Simulation summary

1. IrZn on amorphous HfO2: DFT-r2SCAN (remark: a learned potential made the glass) work function of the parted electrode 4.166 eV, unrelaxed work of separation 1.430 J/m²